Computed values

| compound | space group | theory | intraband plasma frequency [eV] | root-mean-square Fermi velocity [×10⁵ m/s] | λ × ρ0 [×10⁻¹⁶ Ω m²] | lowest Drude plasma frequency [eV] | maximum plasma energy ħω_p [eV] | resistivity scaling figure of merit ρλ for the best axis [×10⁻¹⁶ Ω m²] |
|---|---|---|---|---|---|---|---|---|
| VWRh6 | P-6m2 | r2SCAN | 4.74 | 4.38 | 10.5 | 4.63 | 4.96 | 9.07 |
| AlFe3 | I4/mmm | r2SCAN | 6.20 | 5.82 | 9.07 | 6.15 | 6.30 | 8.67 |